Calculated properties

Ag5Sn2 (space group C2/c) by r2SCAN → energy above the convex hull 62 meV atom⁻¹, cohesive energy (E_coh) 2.92 eV/atom, electronic DOS g(EF) 0.28 per eV per atom, bare linear specific-heat coefficient γb 4.69 mJ/(mol K²), volumetric mass density 9.52 g/cc, DFT+SOC formation energy 0.065 eV/atom